Computed values

Crystal	Space group	System	Functional	Remark	Result	observed
MoN	P6_3/mmc, no. 194	-1.2% biaxial strain in the (10-10) plane	DFT (PBEsol)	without LO-TO splitting	highest optical phonon frequency at Γ 640 cm⁻¹	-
orthorhombic BiNiO3	Pnma	-	PET-OMat-S (machine-learned potential)	without LO-TO splitting	highest optical phonon frequency at Γ 500 cm⁻¹	-
Pd3Se2	R32, no. 155	(01-12)-oriented surface, terminated by a half-occupied layer of Pd, with Pd and 2 Se beneath	DFT (r2SCAN)	-	mean surface energy γ 0.75 J m⁻²; azimuthally averaged mean surface stress (tensile > 0) 0.7 N/m	-
KSnO(PO4)	Pna21	N on O's site, site 4a at 0.01 0.49 0.42	r2SCAN with HSE06 band edges	-	zero-phonon line for hole capture in charge state -1 2.64 eV; lattice reorganization energy λ (h⁺ capture, initial q = -1) 1.26 eV; average vibrational quantum for hole capture by a center of charge -1 74 meV; lower-bound Huang-Rhys factor for capture of a hole by the defect with charge -1 17.0; classical hole capture barrier from the configuration coordinate diagram (initial charge -1) 0.38 eV; emission peak energy for radiative hole capture in charge state -1 1.38 eV	-
tri-α-PbO2-type ZnTa2O6	-	nitrogen on the oxygen site, site 8d at 0.24 0.21 0.07, in the growth that favours it most	r2SCAN with HSE06 band edges	-	defect formation energy of the +1 charge state for EF at the valence band edge 1.12 eV; defect formation energy of the 0 charge state for EF at the valence band edge 2.54 eV; defect formation energy of the -1 charge state for EF at the valence band edge 4.12 eV	-
C15H14N3O2Pd	P-1, no. 2	-	r2SCAN+rVV10	-	average Bader volume of N 11.3 Å^3; average Bader volume of H 6.3 Å^3; average Bader volume of Pd 20.2 Å^3; average Bader volume of C 10.2 Å^3; average Bader volume of O 14.3 Å^3	-
ScPt(110)/TiO2(110) [P4_2/mnm] interface	-	-	r2SCAN+rVV10	this method failed a lab check: work of separation	work of separation W_sep 1.89 J m⁻²	-
CH3KO4S	P21/c	-	r2SCAN+rVV10	without LO-TO splitting	highest optical phonon frequency at Γ 3159 cm⁻¹	-
Ti10Ge7	P-31m, no. 162	-	DFT (r2SCAN)	-	Ti-3d N(EF) per eV per Ti atom 0.79; Ge-4s N(EF) per eV per Ge atom 0.003; Ge-4p N(EF) per eV per Ge atom 0.068	-
tausonite (SrTiO3)	-	(100)-oriented surface, SrO-terminated, with TiO2 beneath, from the bulk band edges	DFT (r2SCAN)	-	conduction band minimum below the vacuum level 1.41 eV	SrTiO3 (Pm-3m): surface electron affinity 3.9 eV
Cs2ThCl6	Fm-3m, no. 225	potassium on the cesium site, 1 in 8	DFT (r2SCAN)	-	substitution energy E_sub 0.54 eV	-
Ba3La4Te8	C2/m	-	r2SCAN+rVV10	-	free-carrier plasma frequency 2.56 eV; Fermi-surface rms average of vF 5.41 ×10⁵ m/s; ρλ 41.0 ×10⁻¹⁶ Ω m²; minimum plasma frequency 2.36 eV; maximum plasma energy ħω_p 2.73 eV; figure of merit ρλ along the optimal transport axis 36.1 ×10⁻¹⁶ Ω m²	-
ordered Ga0.5Al0.5Te0.375Se0.625	P3m1, no. 156	antimony on the tellurium site (site 1 of 3), 1 in 9	r2SCAN+D3(BJ)	doubtful: the moment doesn't fit the electron count, so bands are partly filled on this k-mesh	net spin magnetization integrated over the cell 0.535 Bohr magnetons; maximum local spin moment 0.076 Bohr magnetons	-
Cs2NiF6	Fm-3m	-	r2SCAN+U	-	Cs-site Vzz 0.00 ×10²¹ V/m²; Ni-site Vzz 0.00 ×10²¹ V/m²; F-site Vzz 21.6 ×10²¹ V/m²; EFG asymmetry parameter η at the F site 0.00	-
AuBiO2	C2/m, no. 12	-	MACE-MPA-0 (machine-learned potential)	without LO-TO splitting	highest optical phonon frequency at Γ 507 cm⁻¹	-
La3CuSnSe7	P6_3, no. 173	+1.2% biaxial strain in the (0001) plane	DFT (r2SCAN)	-	lowest q = 0 optical phonon frequency ν_opt (minus sign if imaginary) 40.12 cm⁻¹; one-third of the trace of the high-frequency dielectric tensor 7.929; mean long-wavelength refractive index 2.816	-
Ba3B6O11(OH)2	Pc	-	DFT (r2SCAN)	-	distance to the convex hull 0.0 meV atom⁻¹; cohesive energy per atom 6.23 eV atom⁻¹; crystallographic density Dx 4.11 g/cc	-
SnMoS4	Pm, no. 6	-	rVV10	-	lowest q = 0 optical phonon frequency ν_opt (minus sign if imaginary) 48.64 cm⁻¹	-
HfPdPtCu	I-4m2, no. 119	-	DFT (r2SCAN)	-	ΔEf -0.80 eV atom⁻¹	-
La6C2InSb	Fm-3m, no. 225	-	MACE-MPA-0 (machine-learned potential)	-	compression modulus 56 GPa	-
Tl(0001) on V-ended SrVO3(001) (cubic perovskite structure)	-	-	r2SCAN+rVV10	-	work of separation W_sep 0.76 J m⁻²; min(W_sep, 2γ_metal) 0.76 J m⁻²; Young contact angle θY 52 degrees; metal–substrate distance 2.63 Å	-
PbS(100) on top of K2PtCl6(100)	-	-	r2SCAN+rVV10 with HSE06 band edges	-	VBO (PbS − K2PtCl6) 2.21 eV	-
Mn2NiPd5	I4/mmm, no. 139	-	DFT (r2SCAN)	-	Re(ε) at 633 nm 1.3; imaginary part of the dielectric constant at a wavelength of 633 nm 21	-
tetragonal GeO2(110) on top of Rh2S3(100)	-	-	r2SCAN+rVV10 with HSE06 band edges	-	VBO (GeO2 − Rh2S3) -2.69 eV; CBO (GeO2 − Rh2S3) -0.0889 eV	-